Compound & Symmetry & Functional & Result \\
\hline
cubic GaWFe₂ & Fm3̄m & DFT (r2SCAN) & unit-cell volume (Z = 4) 205.8 Å³; volume per atom 12.86 Å³ \\
orthorhombic ordered Ga₀.₂₅Al₀.₂₅In₀.₅P₀.₂₅As₀.₇₅ & Pmm2 & r2SCANh & unit-cell volume 197.3 Å³; number of atoms in the cell 8 \\
GdMoO4Cl & C2/m & DFT-PBE & unit-cell volume (Z = 4) 511.8 Å³ \\
hexagonal CdScGe & P6₃mc & PET-OMAD-S (machine-learned potential) & unit-cell volume 114.9 Å³; number of formula units Z 2; volume per atom 19.15 Å³ \\
trigonal MnBaO₂ & P3₁21 & r2SCAN+U & unit-cell volume (Z = 3) 210.2 Å³ \\
rhombohedral InSbSe₂Te & R3m & PET-OMAD-S+D3(BJ) (machine-learned potential) & unit-cell volume (hexagonal axes) 384.1 Å³; number of formula units Z 3; volume per atom 25.61 Å³ \\
La8O8STe3 & P4/mmm & MACE-MPA-0 (machine-learned potential) & unit-cell volume 431.2 Å³; number of formula units Z 1 \\
rutile GeO₂ & - & PW91 & unit-cell volume 58.51 Å³; number of formula units Z 2 \\
monoclinic Au₁₁Be₆AgO₂₄ & Cm & r2SCAN+rVV10 & unit-cell volume (84 atoms) 1021 Å³ \\
SrZnRhSn2 & P4/nmm & MACE-MPA-0 (machine-learned potential) & unit-cell volume (Z = 2) 237.5 Å³ \\
orthorhombic GaScMnS₄ & Imma & DFT (r2SCAN) & unit-cell volume (28 atoms) 562.8 Å³ \\
rhombohedral Al₃B₂As₅ & R3m & DFT-PBEsol & unit-cell volume (hexagonal axes, 30 atoms) 572.4 Å³ \\
Gd2CN2O2 & P-3m1 & DFT (r2SCAN) & unit-cell volume 101.7 Å³; number of atoms in the cell 7 \\
orthorhombic W₂BiSmO₉ & Pnma & DFT-PBE & unit-cell volume 760.2 Å³; number of formula units Z 4 \\
orthorhombic ScGdO₃ & Pnma & optB86b-vdW & unit-cell volume (20 atoms) 249.8 Å³; volume per atom 12.49 Å³ \\
monoclinic TiO₅S & C2/c & r2SCAN+rVV10 & unit-cell volume (Z = 8) 659.1 Å³ \\
orthorhombic CdTa₂ & Fmmm & DFT-PBEsol & unit-cell volume (12 atoms) 219.4 Å³ \\
orthorhombic Sn₂Pd₅ & Ibam & DFT (r2SCAN) & unit-cell volume (28 atoms) 469.6 Å³ \\
trigonal Ga₂In₂S₂TeSe & P3 & PBE+D3(BJ) & unit-cell volume 641.1 Å³; number of formula units Z 3 \\
Pb3Hg3Se5Te & P3m1 & PET-OMAD-S (machine-learned potential) & unit-cell volume (Z = 1) 411.4 Å³ \\
tetragonal MoWTa₂ & P4/mmm & HSE12s & unit-cell volume 66.31 Å³; number of formula units Z 1; volume per atom 16.58 Å³ \\
orthorhombic InB₄P₅ & Imm2 & DFT (LDA) & unit-cell volume (20 atoms) 266.3 Å³; volume per atom 13.32 Å³ \\
trigonal Al₅NiAgRh & P3m1 & DFT-PBEsol & unit-cell volume (Z = 1) 120.4 Å³; volume per atom 15.05 Å³ \\
tetragonal ScYN₂ & P4/mmm & PET-MAD-S 1.6 (machine-learned potential) & unit-cell volume 52.58 Å³; number of atoms in the cell 4; volume per atom 13.14 Å³ \\
cubic HgRb₂Se & Fm3̄m & PET-MAD-S 1.6 (machine-learned potential) & unit-cell volume (16 atoms) 567.2 Å³ \\
monoclinic Cd₂SO₆H₂ & C2/c & DFT (r2SCAN) & unit-cell volume (Z = 4) 521.0 Å³ \\
orthorhombic CoLu₃O₆ & Cmc2₁ & PBE+U & unit-cell volume (40 atoms) 501.2 Å³; volume per atom 12.53 Å³ \\
orthorhombic Cs₂Sb₃ & Fmmm & r2SCAN+rVV10 & unit-cell volume 1884 Å³; number of formula units Z 8; volume per atom 47.11 Å³ \\
rhombohedral ScZnAsSe & R3m & PET-OMat-S (machine-learned potential) & unit-cell volume (hexagonal axes) 316.6 Å³; number of formula units Z 3 \\
monoclinic CdZn₄MgO₆ & Cm & SevenNet-0 (machine-learned potential) & unit-cell volume 313.4 Å³; number of atoms in the cell 24; volume per atom 13.06 Å³ \\
B1 ScSe & - & SevenNet-l3i5 (machine-learned potential) & unit-cell volume 164.6 Å³; number of atoms in the cell 8; volume per atom 20.58 Å³ \\
tetragonal Ga₅Zn₃Ba₂ & P4̄m2 & DFT (r2SCAN) & unit-cell volume 220.3 Å³; number of atoms in the cell 10 \\